DFT results

With r2SCAN+rVV10, we obtain for melt-quenched amorphous ZrO₂-Al₂O₃ (molar ratio 91.3:8.7) (remark: a learned potential made the glass) a κ_min (Cahill-Pohl, 300 K) of 1.1 W/(m·K), a Cahill minimum lattice thermal conductivity κ_min at high temperature of 1.3 W/(m·K), a longitudinal speed of sound of 6.19 km/s and a vT of 3.21 km/s.
With r2SCAN+rVV10, we obtain for amorphous C80H20 at 2.310 g/cm³ (remark: a learned potential made the glass) a κ_min (Cahill-Pohl, 300 K) of 1.9 W/(m·K), a Cahill minimum lattice thermal conductivity κ_min at high temperature of 4.0 W/(m·K), a longitudinal speed of sound of 12.2 km/s and a vT of 7.12 km/s.
Calculations on melt-quenched amorphous La₂O₃-HfO₂ (molar ratio 57.5:42.5) with r2SCAN+rVV10 (remark: a learned potential made the glass) yield a κ_min (Cahill-Pohl, 300 K) of 0.72 W/(m·K), a Cahill minimum lattice thermal conductivity κ_min at high temperature of 0.78 W/(m·K), a longitudinal speed of sound of 4.41 km/s and a vT of 2.22 km/s.
With r2SCAN+rVV10, we obtain for melt-quenched amorphous Al₂O₃-SiO₂-MgO (molar ratio 39.9:35:25.2) (remark: a learned potential made the glass) a κ_min (Cahill-Pohl, 300 K) of 1.3 W/(m·K), a Cahill minimum lattice thermal conductivity κ_min at high temperature of 1.7 W/(m·K), a longitudinal speed of sound of 7.42 km/s and a vT of 4.00 km/s.
With r2SCAN+rVV10, we obtain for amorphous Zn49Zr28Ga16Sn7 oxide (remark: a learned potential made the glass) a κ_min (Cahill-Pohl, 300 K) of 1.0 W/(m·K), a Cahill minimum lattice thermal conductivity κ_min at high temperature of 1.1 W/(m·K), a longitudinal speed of sound of 5.44 km/s and a vT of 2.75 km/s.
Calculations on melt-quenched amorphous SnO₂-GeO₂-WO₃ (molar ratio 51:29:20) with r2SCAN+rVV10 (remark: a learned potential made the glass) yield a κ_min (Cahill-Pohl, 300 K) of 0.79 W/(m·K), a Cahill minimum lattice thermal conductivity κ_min at high temperature of 0.85 W/(m·K), a longitudinal speed of sound of 4.15 km/s and a vT of 2.32 km/s.
With r2SCAN+rVV10, we obtain for melt-quenched amorphous HfO₂-Y₂O₃-TiO₂ (molar ratio 84.7:5.8:9.5) (remark: a learned potential made the glass) a κ_min (Cahill-Pohl, 300 K) of 0.88 W/(m·K), a Cahill minimum lattice thermal conductivity κ_min at high temperature of 0.97 W/(m·K), a longitudinal speed of sound of 4.55 km/s and a vT of 2.37 km/s.
Calculations on melt-quenched amorphous In₂O₃-ZnO (49.6 mol% ZnO, balance In₂O₃) with r2SCAN+rVV10 (remark: a learned potential made the glass) yield a κ_min (Cahill-Pohl, 300 K) of 0.87 W/(m·K), a Cahill minimum lattice thermal conductivity κ_min at high temperature of 0.97 W/(m·K), a longitudinal speed of sound of 4.87 km/s and a vT of 2.39 km/s.